Calculated properties

With DFT (r2SCAN), we obtain for Mg10TlCd in C2, #5 a unit cell volume (Z = 2) of 532.3 Å³ and a volume per atom of 22.18 Å³.